Calculated properties

SCAN+rVV10 predicts that SrYAuSe₃ (strontium yttrium gold selenide) [Cmcm] (remark: doubtful: it includes the strain energy of another functional's geometry) has a ΔHf of -1.68 eV atom⁻¹.